Simulation summary

With r2SCAN meta-GGA, we obtain for tetragonal SnZn2Zr2 [P4/mbm] a unit-cell volume of 190.5 Å³, a number of atoms in the cell of 10 and a volume per atom of 19.05 Å³.
With r2SCAN meta-GGA, we obtain for orthorhombic NiY2 [Cmc2_1] a unit-cell volume of 293.5 Å³ and a number of atoms in the cell of 12.
Calculations on tetragonal Al2Nb3TiW2 [I4mm] with PET-OMAD-S (machine-learned potential) yield a unit-cell volume of 261.7 Å³ and a number of atoms in the cell of 16.
Calculations on MgTi3N [Pm-3m] with r2SCAN meta-GGA yield a unit-cell volume (5 atoms) of 72.95 Å³.
With r2SCAN meta-GGA, we obtain for monoclinic Al3C3Mn4Y2 [C2/c] a unit-cell volume (48 atoms) of 666.2 Å³.
Calculations on tetragonal Ag8BiCa2Sb [P-4m2] with HSE06 hybrid DFT yield a unit-cell volume of 259.7 Å³, a number of atoms in the cell of 12 and a volume per atom of 21.64 Å³.
Calculations on wurtzite GaAs [P63mc] with PET-OMAD-S (machine-learned potential) yield a unit-cell volume of 90.86 Å³ and a number of formula units Z of 2.
With r2SCAN meta-GGA, we obtain for tetragonal C2SiTh [I-42d] a unit-cell volume (16 atoms) of 224.3 Å³.
With r2SCAN meta-GGA, we obtain for rhombohedral Hf2PdZn16 [R3m] a unit-cell volume (hexagonal axes) of 831.1 Å³, a number of formula units Z of 3 and a volume per atom of 14.58 Å³.
With DFT (PBEsol), we obtain for double perovskite Cs2NaScBr6 [Fm-3m] a unit-cell volume of 1326 Å³ and a number of atoms in the cell of 40.
With r²SCAN+rVV10, we obtain for tetragonal AsLiMn [P4/nmm] a unit-cell volume of 102.6 Å³ and a number of atoms in the cell of 6.
With PET-OMAD-S (machine-learned potential), we obtain for YScTa2Ir4SbP3 [Pm] a unit-cell volume (12 atoms) of 220.5 Å³.
Calculations on GeO [Pbcm] with rev-vdW-DF2 yield a unit-cell volume of 121.9 Å³, a number of formula units Z of 4 and a volume per atom of 15.24 Å³.
With r2SCAN meta-GGA, we obtain for orthorhombic Ge2LaMg5 [Immm] a unit-cell volume of 363.4 Å³ and a number of atoms in the cell of 16.
With HSE06 hybrid DFT, we obtain for cubic O8Po3Ti [Ia-3] a unit-cell volume (96 atoms) of 1291 Å³.
Calculations on CdI2-type palladium ditelluride with rev-vdW-DF2 yield a unit-cell volume (3 atoms) of 74.09 Å³.
Calculations on antifluorite potassium oxide with optB86b-vdW yield a unit-cell volume of 257.5 Å³ and a number of formula units Z of 4.
With r2SCAN meta-GGA, we obtain for GdNi4Cd [F-43m] a unit-cell volume of 342.2 Å³ and a number of formula units Z of 4.
Calculations on trigonal Al4AsN3 [P3m1] with DFT (PBEsol) yield a unit-cell volume (Z = 1) of 106.0 Å³.
Calculations on rhombohedral CaLa2O6Zr [R3] with optB86b-vdW yield a unit-cell volume (hexagonal axes) of 447.7 Å³ and a number of atoms in the cell of 30.
Calculations on tetragonal magnesium germanide (Mg2Ge) [P4/nmm] with LAK yield a unit-cell volume (Z = 2) of 122.8 Å³.
With HSE06 hybrid DFT, we obtain for monoclinic Ca2MnO6Ta [P2_1/m] a unit-cell volume of 235.2 Å³ and a number of formula units Z of 2.
Calculations on hexagonal GeInN2Zr4 [P-6m2] with r2SCAN meta-GGA yield a unit-cell volume (8 atoms) of 133.4 Å³ and a volume per atom of 16.67 Å³.
With PET-OMat-S (machine-learned potential), we obtain for monoclinic Ca2MnO8Ti2 [C2/m] a unit-cell volume (Z = 2) of 322.2 Å³.
Calculations on rhombohedral Sb2SeZn [R3m] with rVV10 (remark: doubtful: it relaxed to a cell whose proportions differ from the given one's by over 8%) yield a unit-cell volume (hexagonal axes) of 360.4 Å³ and a number of atoms in the cell of 12.
Calculations on tetragonal Co2Fe3Ni [P4/mmm] with DFT (PBE) yield a unit-cell volume (Z = 1) of 69.61 Å³ and a volume per atom of 11.60 Å³.
With PET-OMAD-S (machine-learned potential), we obtain for Rb2NiF6 [Fm-3m] a unit-cell volume (Z = 4) of 599.5 Å³.
Calculations on tetragonal CoRuTaTi [P4mm] with DFT (PBEsol) yield a unit-cell volume (Z = 1) of 56.40 Å³.
Calculations on monoclinic Cr5RbTe8 [C2/m] with r2SCAN meta-GGA yield a unit-cell volume of 780.4 Å³ and a number of atoms in the cell of 28.
With r2SCAN meta-GGA, we obtain for NaLiBeF4 [P-3m1] a unit-cell volume of 143.8 Å³ and a number of formula units Z of 2.
With r2SCAN meta-GGA, we obtain for InGa3As4 [P3m1] a unit-cell volume of 387.0 Å³, a number of formula units Z of 2 and a volume per atom of 24.18 Å³.
Calculations on orthorhombic AsRb [Cmcm] with r2SCAN meta-GGA yield a unit-cell volume of 282.4 Å³ and a number of formula units Z of 4.